Simulation summary

Task: estimate the DFT-r2SCAN result for Al5Pd3Ca [Cmcm].
Answer: hull distance 95 meV per atom, cohesive energy 4.28 eV atom⁻¹, N(EF) 0.33 per eV per atom, bare Sommerfeld coefficient 7.11 mJ/(mol K²) and mass density 4.98 g cm⁻³

Task: estimate the DFT-r2SCAN result for AuPt2Zr2 [P4/mbm].
Answer: hull distance 81 meV per atom, cohesive energy 6.22 eV atom⁻¹, N(EF) 0.61 per eV per atom, bare Sommerfeld coefficient 7.20 mJ/(mol K²), mass density 13.57 g cm⁻³ and DFT+SOC formation energy -0.982 eV atom⁻¹

Q: What does DFT-r2SCAN give for Ba2Pt6SiSb [C2/m]?
A: The hull distance is 39 meV per atom, the cohesive energy is 5.34 eV atom⁻¹, the N(EF) is 0.35 per eV per atom, the bare Sommerfeld coefficient is 8.2 mJ/(mol K²), the mass density is 11.76 g cm⁻³ and the DFT+SOC formation energy is -0.758 eV atom⁻¹.

Task: estimate the DFT-r2SCAN result for Pt5IrMn2 [Pbam].
Answer: hull distance 41 meV per atom, cohesive energy 5.69 eV atom⁻¹, N(EF) 0.65 per eV per atom, bare Sommerfeld coefficient 12.16 mJ/(mol K²), mass density 17.96 g cm⁻³ and DFT+SOC formation energy -0.424 eV atom⁻¹

Task: estimate the r2SCAN+rVV10 result for ZnIn2Bi [P4/mmm].
Answer: hull distance 139 meV per atom, cohesive energy 2.26 eV atom⁻¹, N(EF) 0.36 per eV per atom, bare Sommerfeld coefficient 3.44 mJ/(mol K²), mass density 8.54 g cm⁻³ and DFT+SOC formation energy 0.123 eV atom⁻¹

Task: estimate the r2SCAN+rVV10 result for BaAu2BiSb [P21/m].
Answer: hull distance 0.0 meV per atom, cohesive energy 3.69 eV atom⁻¹, N(EF) 0.30 per eV per atom, bare Sommerfeld coefficient 3.50 mJ/(mol K²), mass density 10.52 g cm⁻³ and DFT+SOC formation energy -0.636 eV atom⁻¹

Q: What does DFT-r2SCAN give for Al7Ag [Fm-3m]?
A: The hull distance is 38 meV per atom, the cohesive energy is 3.47 eV atom⁻¹, the N(EF) is 0.31 per eV per atom, the bare Sommerfeld coefficient is 5.76 mJ/(mol K²) and the mass density is 3.82 g cm⁻³.

Q: What does DFT-r2SCAN give for PtPd3Sr4 [Pmm2]?
A: The hull distance is 5 meV per atom, the cohesive energy is 3.82 eV atom⁻¹, the N(EF) is 0.22 per eV per atom, the bare Sommerfeld coefficient is 4.16 mJ/(mol K²), the mass density is 6.67 g cm⁻³ and the DFT+SOC formation energy is -0.656 eV atom⁻¹.